PBEsol predicts that As-site Al (AlAs) in Ti$_3$Mn$_3$SiAs$_2$ [#189] (1-in-6 replacement) (remark: doubtful: it relaxed to a cell whose proportions differ from the given one's by over 8%) has a density of states within about 0.4 eV of the Fermi energy of 0.757 states/eV per atom, a spin polarization ratio near the Fermi energy of 1.82 %, a total magnetic moment per cell of 0.137 μ_B and a maximum local spin moment of 0.029 μ_B.
r2SCAN predicts that Sr2HfPtO6 [C2/m] (at 10 GPa) has a cell length a of 9.668 Å, a b of 5.550 Å, a c-axis length of 5.654 Å, a mass per unit volume of 8.682 g/cm^3 and a mean nearest-neighbor separation of 2.085 Å.
r2SCAN+U gives YCrWO6 [Pna21] a root mean square displacement (RMSD) of Y along the crystallographic a axis at 298 K of 0.069 Å, an RMS atomic displacement (Y, b axis, 298 K) of 0.059 Å, an rms displacement of Y along c at 298 K of 0.059 Å, a root mean square displacement (RMSD) of Cr along the crystallographic a axis at 298 K of 0.054 Å, an RMS atomic displacement (Cr, b axis, 298 K) of 0.056 Å and an rms displacement of Cr along c at 298 K of 0.054 Å.
AM05 gives intermetallic La$_2$Ni$_2$Al [#71] (remark: doubtful: it includes the strain energy of another functional's geometry) an E$_f$ of -0.40 eV/atom.